Calculated properties

* Fe3NiB2 (Fmm2): optB86b-vdW D(E) averaged from about 0.4 eV below to about 0.4 eV above EF 0.800 states/eV per atom, spin polarization near the Fermi level -23.93 %, maximum local spin moment 1.971 μB
* film of C2/c SrAl4O7(001) on Pnma Rb2ZnCl4(010): r2SCAN+rVV10 ideal work of separation (W_sep) 0.66 J/m2, shortest interatomic distance across the interface 1.95 Å, interfacial dipole 0.26 eV
* Sc4Pt3Ga (Im-3m): r²SCAN shear modulus of elasticity 47 GPa, modulus of elasticity in tension 125 GPa
* InTiIrO6 (P42nm): r²SCAN B/G 2.51, longitudinal elastic wave velocity (vl) 6.85 km/s, transverse wave speed cT 3.49 km/s, Debye sound velocity vD 3.92 km/s, Debye temperature (ΘD) 519 K, minimum phonon thermal conductivity 1.5 W/m-K